PBE+U run on Ni₃SO₆ (space group R3̄) finished: magnetic moment per formula unit = 0.00 μB